Within r2SCAN+rVV10 shifted to the HSE06 gap, BaK$_{2}$NpTe$_{4}$ (P2/m) is found to have a refractive index at 589 nm for light polarized at 9° to a of 2.26, a refractive index at 589 nm nearly normal to the ab plane of 2.50 and a n$_{b}$(589 nm) of 3.07.